{"formula": "amorphous Si58Ge30Zr12 oxide", "xc": "r2SCAN with HSE06's shift", "remark": "a learned potential made the glass", "theoretical Tauc gap [eV]": 6.065, "refractive index at 633 nm": 1.575}
{"formula": "amorphous Se-Ge-Te-Sb (29 at.% Ge, 24 at.% Te and 17 at.% Sb, balance Se)", "xc": "r2SCAN with HSE06's shift", "remark": "a learned potential made the glass; this method failed a lab check: Tauc gap, between like materials", "theoretical Tauc gap [eV]": 0.731}
{"formula": "amorphous aluminum zinc silicon oxide (Al0.69Zn0.18Si0.13O1.475)", "xc": "r2SCAN with HSE06's shift", "remark": "a learned potential made the glass", "theoretical Tauc gap [eV]": 4.687, "refractive index at 633 nm": 1.674}
{"formula": "amorphous (Zr0.85Ti0.15)O2", "xc": "r2SCAN with HSE06's shift", "remark": "a learned potential made the glass", "theoretical Tauc gap [eV]": 4.462, "refractive index at 633 nm": 2.236}
{"formula": "amorphous Si-Ge-Se-Te (28 at.% Ge, 19 at.% Se and 13 at.% Te, balance Si)", "xc": "r2SCAN with HSE06's shift", "remark": "a learned potential made the glass; this method failed a lab check: Tauc gap, between like materials", "theoretical Tauc gap [eV]": 0.820}
{"formula": "amorphous hafnium barium zirconium silicon oxide (Hf0.6Ba0.27Zr0.07Si0.06O1.73)", "xc": "r2SCAN with HSE06's shift", "remark": "a learned potential made the glass", "theoretical Tauc gap [eV]": 5.427, "refractive index at 633 nm": 1.940}
{"formula": "amorphous hafnium zirconium aluminum oxide (Hf0.4Zr0.36Al0.24O1.88)", "xc": "r2SCAN with HSE06's shift", "remark": "a learned potential made the glass", "theoretical Tauc gap [eV]": 5.262, "refractive index at 633 nm": 2.081}
{"formula": "amorphous Si25.2Ca17.5O36.1N21.2", "xc": "r2SCAN with HSE06's shift", "remark": "a learned potential made the glass", "theoretical Tauc gap [eV]": 5.036, "refractive index at 633 nm": 1.795}
{"formula": "amorphous Al13.9Si13.2Y11.6O54.5N6.7", "xc": "r2SCAN with HSE06's shift", "remark": "a learned potential made the glass", "theoretical Tauc gap [eV]": 5.280, "refractive index at 633 nm": 1.756}
{"formula": "amorphous zirconium barium oxide (Zr0.62Ba0.38O1.62)", "xc": "r2SCAN with HSE06's shift", "remark": "a learned potential made the glass", "theoretical Tauc gap [eV]": 5.336, "refractive index at 633 nm": 1.976}
{"formula": "amorphous hafnium aluminum zirconium oxide (Hf0.63Al0.19Zr0.18O1.905)", "xc": "r2SCAN with HSE06's shift", "remark": "a learned potential made the glass", "theoretical Tauc gap [eV]": 5.375, "refractive index at 633 nm": 2.070}
{"formula": "amorphous Hf-La-O (cation ratio Hf:La = 85:15)", "xc": "r2SCAN with HSE06's shift", "remark": "a learned potential made the glass", "theoretical Tauc gap [eV]": 5.546, "refractive index at 633 nm": 2.076}